{"compound": "ZnPtO3", "space_group": "No. 161", "method": "DFT-PBEsol", "volume of the conventional unit cell (hexagonal axes) [Å³]": 315.3, "number of atoms in the cell": 30, "volume per atom [Å³]": 10.51}
{"compound": "ordered Cs2Ga0.5Al0.5Sb2", "space_group": "No. 62", "method": "DFT-r2SCAN", "volume of the conventional unit cell [Å³]": 1750, "number of atoms in the cell": 40}
{"compound": "MnNiSi2", "space_group": "No. 11", "method": "DFT-r2SCAN", "volume of the conventional unit cell [Å³]": 99.68, "number of formula units Z": 2}
{"compound": "K4CrAgAs2", "space_group": "Imm2", "method": "DFT-r2SCAN", "volume of the conventional unit cell [Å³]": 960.6, "number of atoms in the cell": 32}
{"compound": "rock-salt vanadium carbide", "space_group": "No. 225", "method": "DFT-PBE", "volume of the conventional unit cell [Å³]": 72.12, "number of formula units Z": 4}
{"compound": "MnPd6In5", "space_group": "Cmmm", "method": "DFT-r2SCAN", "volume of the conventional unit cell (Z = 2) [Å³]": 409.2}
{"compound": "WMoS4", "space_group": "No. 187", "method": "GFN1-xTB (tight binding)", "remark": "doubtful: it relaxed to a cell whose proportions differ from the given one's by over 8%", "volume of the conventional unit cell [Å³]": 103.8, "number of formula units Z": 1, "volume per atom [Å³]": 17.30}
{"compound": "Cu", "space_group": "Fm-3m", "method": "WC", "volume of the conventional unit cell [Å³]": 45.26, "number of atoms in the cell": 4}
{"compound": "YNi4InAl2", "space_group": "No. 166", "method": "DFT-r2SCAN", "volume of the conventional unit cell (hexagonal axes, Z = 3) [Å³]": 374.4}
{"compound": "GeSi5", "space_group": "No. 156", "method": "DFT-r2SCAN", "volume of the conventional unit cell [Å³]": 123.0, "number of formula units Z": 1}
{"compound": "Sb2GeS", "space_group": "No. 122", "method": "DFT-r2SCAN", "volume of the conventional unit cell (Z = 4) [Å³]": 466.5, "volume per atom [Å³]": 29.16}
{"compound": "Fe5Co2Rh", "space_group": "No. 139", "method": "DFT-PBEsol", "volume of the conventional unit cell [Å³]": 185.5, "number of formula units Z": 2}
{"compound": "NaSmP2S6", "space_group": "No. 14", "method": "optB88-vdW", "volume of the conventional unit cell (Z = 4) [Å³]": 880.0, "volume per atom [Å³]": 22.00}
{"compound": "t-hafnium oxide", "method": "DFT-r2SCAN", "volume of the conventional unit cell (Z = 2) [Å³]": 66.06, "volume per atom [Å³]": 11.01}
{"compound": "SbSe2", "space_group": "No. 12", "method": "rVV10", "volume of the conventional unit cell (12 atoms) [Å³]": 353.5}
{"compound": "CsHAs2MoO9", "space_group": "P21/c", "method": "PET-OMat-S (machine-learned potential)", "volume of the conventional unit cell (Z = 4) [Å³]": 1001}
{"compound": "KFeCl3", "space_group": "Pnma", "method": "r²SCAN+U", "volume of the conventional unit cell [Å³]": 478.4, "number of atoms in the cell": 20}
{"compound": "RbNdS2", "space_group": "No. 166", "method": "r²SCAN+rVV10", "volume of the conventional unit cell (hexagonal axes, Z = 3) [Å³]": 348.5}
{"compound": "IrPtCu2Al4", "space_group": "P3m1", "method": "DFT-PBEsol", "volume of the conventional unit cell [Å³]": 115.8, "number of formula units Z": 1, "volume per atom [Å³]": 14.48}
{"compound": "Cd3B2Ge3C2", "space_group": "No. 187", "method": "DFT-r2SCAN", "volume of the conventional unit cell (Z = 1) [Å³]": 156.2}
{"compound": "Cu3AsSe4", "space_group": "I-42m", "method": "DFT-r2SCAN", "volume of the conventional unit cell (16 atoms) [Å³]": 342.2}
{"compound": "maslovite (PtBiTe)", "method": "SevenNet-0 (machine-learned potential)", "volume of the conventional unit cell [Å³]": 308.7, "number of atoms in the cell": 12, "volume per atom [Å³]": 25.72}
{"compound": "La2SeSAt2", "space_group": "No. 8", "method": "PET-MAD-S 1.6+D3(BJ) (machine-learned potential)", "volume of the conventional unit cell [Å³]": 449.5, "number of formula units Z": 2}
{"compound": "Sn3Si5Ge8", "space_group": "No. 160", "method": "DFT-r2SCAN", "volume of the conventional unit cell (hexagonal axes) [Å³]": 1150, "number of formula units Z": 3}